Formula, Symmetry, Functional, Result
Sr₂MgReN₄, P2₁/m, r²SCAN, distance to the convex hull 5 meV/atom; atomisation energy per atom 4.91 eV atom⁻¹; total DOS at the Fermi energy 0.14 per eV per atom; γ_band 2.72 mJ/(mol K²); ρ 6.02 g/cc; formation enthalpy with spin-orbit coupling -0.908 eV atom⁻¹
WMo₅, Cmmm, r²SCAN, distance to the convex hull 1 meV/atom; atomisation energy per atom 6.02 eV atom⁻¹; total DOS at the Fermi energy 0.50 per eV per atom; γ_band 7.14 mJ/(mol K²); ρ 11.71 g/cc; formation enthalpy with spin-orbit coupling 0.003 eV atom⁻¹
LaRhCN, P4/nmm, r²SCAN, distance to the convex hull 63 meV/atom; atomisation energy per atom 6.16 eV atom⁻¹; total DOS at the Fermi energy 0.30 per eV per atom; γ_band 2.84 mJ/(mol K²); ρ 8.17 g/cc
Ca₂Pd₆Zn₉, P6/mmm, r²SCAN, distance to the convex hull 103 meV/atom; atomisation energy per atom 2.94 eV atom⁻¹; total DOS at the Fermi energy 0.31 per eV per atom; γ_band 12.6 mJ/(mol K²); ρ 7.08 g/cc
Ti₅CrCo₆, Cmmm, r²SCAN, distance to the convex hull 0.0 meV/atom; atomisation energy per atom 4.96 eV atom⁻¹; total DOS at the Fermi energy 0.41 per eV per atom; γ_band 11.6 mJ/(mol K²); ρ 6.83 g/cc
Y₃Ni₃Ir, Cmcm, r²SCAN, distance to the convex hull 57 meV/atom; atomisation energy per atom 5.26 eV atom⁻¹; total DOS at the Fermi energy 0.63 per eV per atom; γ_band 10.29 mJ/(mol K²); ρ 8.09 g/cc; formation enthalpy with spin-orbit coupling -0.486 eV atom⁻¹
MoRhCu, Imm2, r²SCAN, distance to the convex hull 82 meV/atom; atomisation energy per atom 5.03 eV atom⁻¹; total DOS at the Fermi energy 0.60 per eV per atom; γ_band 4.26 mJ/(mol K²); ρ 10.7 g/cc
CrPt₅, P-62m, r²SCAN, distance to the convex hull 91 meV/atom; atomisation energy per atom 5.46 eV atom⁻¹; total DOS at the Fermi energy 1.19 per eV per atom; γ_band 16.86 mJ/(mol K²); ρ 18.81 g/cc; formation enthalpy with spin-orbit coupling -0.140 eV atom⁻¹
LaYO₂, R-3m, r²SCAN, distance to the convex hull 120 meV/atom; atomisation energy per atom 6.50 eV atom⁻¹; total DOS at the Fermi energy 0.15 per eV per atom; γ_band 1.44 mJ/(mol K²); ρ 5.15 g/cc
YZn2Ga, Amm2, r²SCAN, distance to the convex hull 53 meV/atom; atomisation energy per atom 2.97 eV atom⁻¹; total DOS at the Fermi energy 0.31 per eV per atom; γ_band 2.92 mJ/(mol K²); ρ 6.61 g/cc
Pd₄Cu₅, I4/mmm, r²SCAN, distance to the convex hull 42 meV/atom; atomisation energy per atom 4.07 eV atom⁻¹; total DOS at the Fermi energy 0.48 per eV per atom; γ_band 10.17 mJ/(mol K²); ρ 10.44 g/cc
VCo₈, I4/mmm, r²SCAN, distance to the convex hull 44 meV/atom; atomisation energy per atom 4.71 eV atom⁻¹; total DOS at the Fermi energy 0.64 per eV per atom; γ_band 13.59 mJ/(mol K²); ρ 8.74 g/cc
CaMn₈S₁₆, P-3m1, r²SCAN+rVV10, distance to the convex hull 34 meV/atom; atomisation energy per atom 4.09 eV atom⁻¹; total DOS at the Fermi energy 0.26 per eV per atom; γ_band 15.5 mJ/(mol K²); ρ 3.42 g/cc
AcPd₄Cd, F-43m, r²SCAN, distance to the convex hull 9 meV/atom; atomisation energy per atom 4.14 eV atom⁻¹; total DOS at the Fermi energy 0.47 per eV per atom; γ_band 6.60 mJ/(mol K²); ρ 10.89 g/cc; formation enthalpy with spin-orbit coupling -0.646 eV atom⁻¹
Sc₁₆O₁₅, R-3m, r²SCAN, distance to the convex hull 86 meV/atom; atomisation energy per atom 6.48 eV atom⁻¹; total DOS at the Fermi energy 0.48 per eV per atom; γ_band 34.7 mJ/(mol K²); ρ 4.52 g/cc
Sr₃Rh₃Ga₈, Immm, r²SCAN, distance to the convex hull 114 meV/atom; atomisation energy per atom 3.74 eV atom⁻¹; total DOS at the Fermi energy 0.52 per eV per atom; γ_band 17.2 mJ/(mol K²); ρ 6.74 g/cc
YIrCu, Imma, r²SCAN, distance to the convex hull 3 meV/atom; atomisation energy per atom 5.65 eV atom⁻¹; total DOS at the Fermi energy 0.47 per eV per atom; γ_band 3.36 mJ/(mol K²); ρ 11.23 g/cc; formation enthalpy with spin-orbit coupling -0.600 eV atom⁻¹
CuMnAsO₆, P-31c, r²SCAN+U, distance to the convex hull 66 meV/atom; total DOS at the Fermi energy 0.24 per eV per atom; γ_band 4.95 mJ/(mol K²); ρ 5.65 g/cc
Co₂Rh₉Ir, P4/mmm, r²SCAN, distance to the convex hull 32 meV/atom; atomisation energy per atom 5.45 eV atom⁻¹; total DOS at the Fermi energy 0.97 per eV per atom; γ_band 27.4 mJ/(mol K²); ρ 12.71 g/cc; formation enthalpy with spin-orbit coupling 0.013 eV atom⁻¹
Sr3Ga2Si, Pnma, r²SCAN, distance to the convex hull 83 meV/atom; atomisation energy per atom 3.07 eV atom⁻¹; total DOS at the Fermi energy 0.59 per eV per atom; γ_band 8.40 mJ/(mol K²); ρ 3.91 g/cc
Ba₅Al₅Sn, P-6m2, r²SCAN, distance to the convex hull 0.0 meV/atom; atomisation energy per atom 3.30 eV atom⁻¹; total DOS at the Fermi energy 0.32 per eV per atom; γ_band 8.4 mJ/(mol K²); ρ 4.36 g/cc; formation enthalpy with spin-orbit coupling -0.442 eV atom⁻¹
Ti₃Co₂Zn, P4/mmm, r²SCAN, distance to the convex hull 26 meV/atom; atomisation energy per atom 4.50 eV atom⁻¹; total DOS at the Fermi energy 0.49 per eV per atom; γ_band 6.84 mJ/(mol K²); ρ 6.46 g/cc
Cr₅CoIr₆, Immm, r²SCAN, distance to the convex hull 12 meV/atom; atomisation energy per atom 5.63 eV atom⁻¹; total DOS at the Fermi energy 0.77 per eV per atom; γ_band 21.7 mJ/(mol K²); ρ 15.2 g/cc; formation enthalpy with spin-orbit coupling -0.220 eV atom⁻¹
NpCo₂Ge₂, I4/mmm, r²SCAN, distance to the convex hull 0.0 meV/atom; atomisation energy per atom 4.76 eV atom⁻¹; total DOS at the Fermi energy 0.51 per eV per atom; γ_band 6.00 mJ/(mol K²); ρ 10.22 g/cc; formation enthalpy with spin-orbit coupling -0.426 eV atom⁻¹
SrNiSn₃, Cmmm, r²SCAN, distance to the convex hull 2 meV/atom; atomisation energy per atom 3.69 eV atom⁻¹; total DOS at the Fermi energy 0.37 per eV per atom; γ_band 4.35 mJ/(mol K²); ρ 6.64 g/cc; formation enthalpy with spin-orbit coupling -0.444 eV atom⁻¹
CrMnFeGa, I-4m2, r²SCAN, distance to the convex hull 87 meV/atom; atomisation energy per atom 3.60 eV atom⁻¹; total DOS at the Fermi energy 0.77 per eV per atom; γ_band 7.24 mJ/(mol K²); ρ 7.26 g/cc
Mg₂Ag₃In, C2/c, r²SCAN, distance to the convex hull 62 meV/atom; atomisation energy per atom 2.52 eV atom⁻¹; total DOS at the Fermi energy 0.23 per eV per atom; γ_band 3.24 mJ/(mol K²); ρ 7.20 g/cc
Mg₃Ir₂In₃, P-62m, r²SCAN, distance to the convex hull 84 meV/atom; atomisation energy per atom 3.60 eV atom⁻¹; total DOS at the Fermi energy 0.37 per eV per atom; γ_band 7.04 mJ/(mol K²); ρ 8.82 g/cc; formation enthalpy with spin-orbit coupling -0.262 eV atom⁻¹
Fe₄ZnGaC₂, P-6m2, r²SCAN, distance to the convex hull 191 meV/atom; atomisation energy per atom 4.65 eV atom⁻¹; total DOS at the Fermi energy 0.16 per eV per atom; γ_band 3.04 mJ/(mol K²); ρ 7.56 g/cc
CaCoGa5, P4/mmm, r²SCAN, distance to the convex hull 71 meV/atom; atomisation energy per atom 3.30 eV atom⁻¹; total DOS at the Fermi energy 0.36 per eV per atom; γ_band 5.88 mJ/(mol K²); ρ 6.22 g/cc
Sr₂GaSn₃, Cm, r²SCAN, distance to the convex hull 76 meV/atom; atomisation energy per atom 3.25 eV atom⁻¹; total DOS at the Fermi energy 0.36 per eV per atom; γ_band 5.04 mJ/(mol K²); ρ 5.53 g/cc; formation enthalpy with spin-orbit coupling -0.545 eV atom⁻¹
CaNiGeH, P4/nmm, r²SCAN, distance to the convex hull 30 meV/atom; atomisation energy per atom 3.81 eV atom⁻¹; total DOS at the Fermi energy 0.32 per eV per atom; γ_band 3.00 mJ/(mol K²); ρ 4.67 g/cc